DFT results

CsK2Fe3(P2O7)2Cl (space group P-1, triclinic) was studied in r2SCAN+U shifted to the HSE06 gap, where its n (λ = 589 nm, E at 6° to b) equals 1.64, its index of refraction at 589 nm almost perpendicular to the ab-plane equals 1.66 and its 589 nm refractive index along an indicatrix axis inclined at 5° to a equals 1.68.
Within the RPA on formation and cohesion (on r2SCAN's orbitals), Co5Si3 (space group P6_3/mcm, hexagonal) is found to have a RPA cohesive energy of 4.55 eV atom⁻¹.